{"compound": "P2Se", "space_group": "P21/m", "method": "r2SCAN+rVV10", "C46 [GPa]": -1.2}
{"compound": "AsP2", "space_group": "C2/m, no. 12", "method": "r2SCAN+rVV10", "C11 [GPa]": 38.6, "C12 [GPa]": 7.2, "C13 [GPa]": 19.9, "C22 [GPa]": 152, "C23 [GPa]": 9.8, "C33 [GPa]": 36.3}
{"compound": "Ca2RhGe2", "space_group": "C2/m", "method": "r²SCAN", "C44 [GPa]": 48.8, "C55 [GPa]": 43.1, "C66 [GPa]": 46.9, "C15 [GPa]": -9.7, "C25 [GPa]": 7.2, "C35 [GPa]": -1.6}
{"compound": "FeIr8", "space_group": "I4/mmm, no. 139", "method": "r²SCAN", "C11 [GPa]": 641, "C12 [GPa]": 154, "C13 [GPa]": 237, "C33 [GPa]": 555, "C44 [GPa]": 242, "C66 [GPa]": 156}
{"compound": "Se2S", "space_group": "C2", "method": "r2SCAN+rVV10", "C46 [GPa]": 5.6}
{"compound": "Sc6Pt5Al", "space_group": "P2/m, no. 10", "method": "r²SCAN", "C46 [GPa]": -0.1}
{"compound": "TiV6Mo2", "space_group": "C2/m, no. 12", "method": "r²SCAN", "C46 [GPa]": -8.4}
{"compound": "SrO3", "space_group": "Aea2, no. 41", "method": "r²SCAN", "C44 [GPa]": 16.8, "C55 [GPa]": 26.1, "C66 [GPa]": 32.5}